We ran r2SCAN on the V-Mo-Pd compound V2MoPd in P4/mmm and found that its formation energy is -0.12 eV per atom.